DFT results

[r2SCAN meta-GGA] IrAs0.75P2.25 (Im-3, No. 204), random alloy: formation energy = -0.66 eV per atom
[r2SCAN+rVV10] InRb3S3 (C2/m, No. 12), T/K = 300: frequency below which heat is carried in 100 nm grains (50%) = 27 cm-1, frequency below which heat is carried in 100 nm grains (90%) = 94 cm-1
[r2SCAN meta-GGA] ScCo4Sn (F-43m): reflectance (450 nm) = 58 %, reflectance (550 nm) = 63 %, reflectance (633 nm) = 68 %, reflectance (650 nm) = 68 %
[r2SCAN meta-GGA] Rb2B4O7 (P-1): energy above hull = 0.0 meV/atom, cohesive energy = 6.11 eV/atom, density = 3.25 g/cm³